DFT results

Within HSE06+SOC, chalcopyrite AgGaSe2 in I-42d is found to have a undoped conductivity over relaxation time (900 K) of 0.00072 ×10¹⁸ per Ω m s. Within r2SCAN+SOC, tetragonal AgCd$_2$AlSe$_4$ in I-42m is found to have a undoped conductivity over relaxation time (900 K) of 0.0033 ×10¹⁸ per Ω m s. Pd2GeO6 in C2/m was studied in r2SCAN+SOC, where its undoped conductivity over relaxation time (900 K) equals 0.00084 ×10¹⁸ per Ω m s. Within r2SCAN+SOC, orthorhombic Li$_2$BaSi in Pmmn (remark: The undoped crystal's own electrons and holes change the coefficient by 10 μV/K or more up to 10²⁰ per cm³ at 300 K, up to 10²⁰ at 600 K and up to 10²⁰ at 900 K, and the second set's often at heavier doping and lower temperature too. Those values hang on the overlap, and on giving electrons and holes the same relaxation time. r2SCAN can close a real gap. HSE06 gives these bands no gap) is found to have a undoped conductivity over relaxation time (c, 300 K) of 11 ×10¹⁸ per Ω m s, a undoped conductivity over relaxation time (c, 600 K) of 12 ×10¹⁸ per Ω m s and a undoped conductivity over relaxation time (c, 900 K) of 14 ×10¹⁸ per Ω m s.